rev-vdW-DF2 run on SrCdSCl2 (space group P2/m) finished: enthalpy of formation = -1.76 eV atom⁻¹
DFT-LDA run on Sc2Se2Te (space group Immm) (remark: without LO-TO splitting) finished: top zone-centre optical mode = 259 cm-1
r2SCAN meta-GGA run on NbGe5 (space group Pmma) finished: average volume per atom = 19.2 A^3/atom
r2SCAN+rVV10 run on MgCu2-type YNi2(111)/hexagonal Co(0001) stack finished: interface separation energy = 3.47 J/m2, minimum interfacial distance = 2.50 Å, work function difference (YNi2 minus Co) = -1.34 eV
r2SCAN meta-GGA run on amorphous Fe64B26Ni10 (remark: a learned potential made the glass) finished: harmonic specific heat at 500 K = 0.524 J/g·K, harmonic specific heat at 600 K = 0.535 J/g·K
r2SCAN+rVV10 run on cubic Fe(110)/tetragonal TiH2(101) stack finished: interface separation energy = 3.37 J/m2, minimum interfacial distance = 1.76 Å, work function difference (Fe minus TiH2) = 0.934 eV
r2SCAN meta-GGA run on ordered Zn0.25Cd0.75Te (space group R3m) finished: lowest zone-centre optic mode frequency (negative when imaginary) = 24.74 cm-1
HISS run on CuCd2InS4 (space group I-42m) finished: lowest zone-centre optic mode frequency (negative when imaginary) = 66.43 cm-1
r2SCAN meta-GGA run on LaPdSbH (space group P3m1) finished: wavelength of the dip in R(λ) = 660 nm, dip reflectance = 28 %
r2SCAN meta-GGA run on KBaNpO4 (space group I4mm) finished: hole effective mass in the ab plane = 1.8 m_0
r2SCAN meta-GGA run on Ca2GeAs2 (space group P21/c) finished: pressure derivative of the band gap = 0.2 meV/GPa, theoretical band gap volume deformation potential = -0.01 eV, theoretical dE_g^dir/d ln V = 0.76 eV, bulk modulus of elasticity = 47.0 GPa
r2SCAN+rVV10 run on Sr3TaP3O (space group Pnma), at 600 K finished: lattice thermal conductivity along the a axis = 2.4 W/m·K, lattice contribution to the b-axis thermal conductivity = 2.3 W/m·K, c-axis lattice thermal conductivity = 1.6 W/m·K
r2SCAN meta-GGA run on Co8Al (space group I4/mmm) finished: theoretical density = 8.30 g/cm3, E_coh = 4.67 eV atom⁻¹, electronic DOS g(E_F) = 0.57 per eV per atom
r2SCAN+U, at the ground state's structure run on Li2SrSnS4 (space group I-42m) finished: estimated energy of the trivalent cerium 5d state below the bottom of the conduction band = 0.54 eV
PET-OMat-S (machine-learned potential) run on ZrTiGe2O8 (space group Immm) finished: lowest zone-centre optic mode frequency (negative when imaginary) = 48.65 cm-1
r2SCAN meta-GGA run on Sc2Au3Al5 (space group Cmc21) finished: Sc 3d projected DOS at the Fermi level (states/eV per Sc atom) = 0.57, Au 5d projected DOS at the Fermi level (states/eV per Au atom) = 0.047, Al 3p projected DOS at the Fermi level (states/eV per Al atom) = 0.20